DFT results

formula	space group	theory	result
Nb2Se5	Pbam	r2SCAN	unit-cell volume 423.8 Å³; number of atoms in the cell 14; volume per atom 30.27 Å³
hexagonal ordered Hg0.5Zn0.5Se	P63mc	PBE	unit-cell volume 216.7 Å³; number of atoms in the cell 8
monoclinic Sc2AlN3	C2/m	PET-MAD-S 1.6 (machine-learned potential)	unit-cell volume (12 atoms) 123.1 Å³
alpha-silver(II) fluoride	-	r2SCAN	unit-cell volume (Z = 4) 167.3 Å³; volume per atom 13.94 Å³
triclinic C6H6In2F2O4	P-1	HSE06+D3	unit-cell volume (Z = 1) 225.6 Å³; volume per atom 11.28 Å³
Au (gold)	-	PBE	unit-cell volume (4 atoms) 72.78 Å³
orthorhombic zinc germanium nitride	Pna21	r2SCAN+rVV10	unit-cell volume 180.3 Å³; number of atoms in the cell 16
MoGe2	Pnma	SevenNet-l3i5 (machine-learned potential)	unit-cell volume 193.1 Å³; number of formula units Z 4; volume per atom 16.09 Å³